Calculated properties

Q: What does LDA give for rhombohedral ordered NiGe₀.₂₅Si₀.₇₅ (R3, #146)?
A: The unit cell volume (hexagonal axes) is 268.0 Å³, the number of atoms in the cell is 24 and the volume per atom is 11.17 Å³.

Task: estimate the SevenNet-0 (machine-learned potential) result for orthorhombic In (Cmcm, #63) (remark: doubtful: it relaxed to a cell whose proportions differ from the given one's by over 8%).
Answer: volume of the conventional unit cell (4 atoms) 110.6 Å³

Task: estimate the r2SCAN result for rhombohedral ScHf₂N (R3m, #160).
Answer: unit cell volume (hexagonal axes) 1421 Å³ and number of formula units Z 21

Q: What does r2SCAN give for monoclinic Sc₄RhBi (P2₁/m, #11)?
A: The volume of the unit cell is 267.6 Å³ and the number of formula units Z is 2.

Task: estimate the HSE06 result for M-type LuTaO₄.
Answer: volume of the unit cell (24 atoms) 285.3 Å³ and volume per atom 11.89 Å³

Q: What does PBE0-1/3 give for orthorhombic Cd₃Be₂Se₄Te (Imm2, #44)?
A: The unit cell volume (20 atoms) is 485.6 Å³.

Task: estimate the PET-OMAD-S (machine-learned potential) result for cubic Rb₄I₃Br (Pm3̄m, #221).
Answer: conventional cell volume 372.6 Å³, number of formula units Z 1 and volume per atom 46.58 Å³

Task: estimate the optB86b-vdW result for Sb(NH2)S (Immm).
Answer: unit cell volume 302.4 Å³, number of atoms in the cell 20 and volume per atom 15.12 Å³

Task: estimate the PBE result for Ni (I4/mmm).
Answer: unit cell volume 22.03 Å³ and number of atoms in the cell 2

Q: What does r2SCAN give for SrZnGaSi5As2 (P3m1)?
A: The cell volume V is 437.0 Å³ and the number of formula units Z is 2.

Q: What does r2SCAN+SOC give for orthorhombic Mo₃Ru₃AgAl (Pmm2, #25)?
A: The unit cell volume is 119.1 Å³, the number of formula units Z is 1 and the volume per atom is 14.89 Å³.

Task: estimate the r2SCAN result for OsB (P-6m2).
Answer: cell volume (Z = 1) 20.62 Å³

Task: estimate the r2SCAN result for CaRhZnGa2 (I-4m2).
Answer: cell volume V (Z = 2) 182.5 Å³

Q: What does LDA give for CoNi4Si10 (I4/m)?
A: The volume of the unit cell (Z = 2) is 374.4 Å³ and the volume per atom is 12.48 Å³.

Q: What does r2SCAN give for tetragonal BaBe₂N₂ (I4/mcm, #140)?
A: The cell volume (Z = 4) is 268.8 Å³.

Q: What does CHGNet 0.3.0 (machine-learned potential) give for tetragonal SnWO₅ (I4mm, #107)?
A: The unit cell volume is 266.7 Å³, the number of formula units Z is 2 and the volume per atom is 19.05 Å³.

Task: estimate the r2SCAN result for tetragonal LiHg₂GaS₄ (I4̄2m, #121).
Answer: unit cell volume (Z = 2) 366.9 Å³

Task: estimate the r2SCAN result for orthorhombic ordered Cd₀.₂₅Hg₀.₇₅Se₀.₅Te₀.₅ (Cmm2, #35).
Answer: unit-cell volume (16 atoms) 519.0 Å³

Q: What does PBEsol give for orthorhombic NiCu₂Al₃ (Fmm2, #42)?
A: The unit-cell volume is 337.1 Å³, the number of formula units Z is 4 and the volume per atom is 14.05 Å³.

Q: What does r2SCAN give for trigonal HfNb₃Al₂C₂ (P3m1, #156)?
A: The volume of the conventional unit cell is 119.8 Å³, the number of atoms in the cell is 8 and the volume per atom is 14.98 Å³.

Task: estimate the EAM (force field) result for hexagonal Zr₅CuPb₃ (P6₃/mcm, #193) (remark: doubtful: it relaxed to a cell whose proportions differ from the given one's by over 8%).
Answer: unit cell volume (18 atoms) 472.3 Å³

Task: estimate the r2SCAN+D3(BJ) result for monoclinic Mo₃VS₂Se₆ (Pm, #6).
Answer: unit cell volume (12 atoms) 235.0 Å³ and volume per atom 19.59 Å³

Task: estimate the HSE06 result for orthorhombic MgMnPt₂ (Pmmm, #47).
Answer: volume of the unit cell (4 atoms) 61.55 Å³ and volume per atom 15.39 Å³

Q: What does optPBE-vdW give for rhombohedral Y₅Sc₃As₈ (R3̄m, #166)?
A: The volume of the conventional unit cell (hexagonal axes) is 1124 Å³, the number of atoms in the cell is 48 and the volume per atom is 23.43 Å³.